According to HLE16, a two-dimensional (2D) nanosheet of monoclinic Bi2Sb4S3Te6 in Cm (2-layer-thick film) (remark: doubtful) has an E_vac − E_VBM of 6.4 eV.
At the r2SCAN meta-GGA level, rhombohedral Al2(CN2)3(01-12) in R-3c shows a surface formation energy of 0.5 J/m2.
At the r2SCAN meta-GGA level, monoclinic AgScSi2O6 in C2/c shows a stiffness matrix element C44 of 46.0 GPa, a stiffness matrix element C55 of 44.6 GPa, a stiffness matrix element C66 of 78.1 GPa, a stiffness matrix element C15 of 14.5 GPa, a stiffness matrix element C25 of 13.3 GPa and a stiffness matrix element C35 of 13.1 GPa.
According to HSE06 hybrid DFT, CaLa2RhO6 in R-3 (-2.25% biaxial strain in the (0001) plane, other dimensions held) has a maximum local spin moment of 0.735 μB.